Computed values

La-U-Tc compound La3U2Tc4 (space group No. 12) by r²SCAN => unit-cell volume (Z = 2) 436.7 Å³
Al4B4N4AsP3 (space group No. 187) by MACE-MPA-0+D3(BJ) (machine-learned potential) (remark: doubtful: it relaxed to a cell whose proportions differ from the given one's by over 8%) => volume of the conventional unit cell (16 atoms) 209.7 Å³
Na2PrHoS4 (space group P2/m) by r²SCAN => conventional cell volume 189.2 Å³, number of formula units Z 1
Mg-Ag-Au compound Mg3AgAu12 (space group No. 123) by r²SCAN => unit cell volume (Z = 1) 277.1 Å³, volume per atom 17.32 Å³
Nb-In compound Nb2In (space group No. 139) by MS-PBEl => volume of the unit cell (6 atoms) 115.2 Å³
KC3O4N3 (space group No. 11) by r²SCAN => volume of the unit cell 669.2 Å³, number of atoms in the cell 44
cesium nickel oxide CsNiO2 (space group No. 64) by r2SCAN+U => unit cell volume (Z = 8) 603.8 Å³
CuAl2AsS2 (space group I-4m2) by WC => volume of the unit cell (12 atoms) 236.2 Å³, volume per atom 19.68 Å³
silver cadmium aluminum selenide AgCd2AlSe4 (space group No. 8) by PET-OMat-S (machine-learned potential) => unit cell volume (16 atoms) 442.9 Å³
Ti-Co-In compound TiCo2In (space group No. 225) by SevenNet-l3i5 (machine-learned potential) => volume of the conventional unit cell 224.6 Å³, number of atoms in the cell 16
Ir2BiSbS2 (space group No. 4) by r2SCAN+rVV10 => unit-cell volume 228.0 Å³, number of atoms in the cell 12
Hf-Ru-Al compound HfRu5Al4 (space group No. 123) by r²SCAN => cell volume 140.3 Å³, number of atoms in the cell 10
scandium niobium tungsten selenide ScNb3WSe8 (space group No. 194) by r²SCAN => unit cell volume (26 atoms) 562.4 Å³
Zn2Cd4Te5S (space group No. 1) by Stillinger-Weber (force field) => unit cell volume (12 atoms) 363.5 Å³
titanium selenide Ti3Se4 (space group No. 176) by r²SCAN => unit cell volume 305.3 Å³, number of atoms in the cell 14
Ba-Al compound Ba2Al9 (space group No. 63) by r²SCAN => volume of the conventional unit cell (Z = 4) 1012 Å³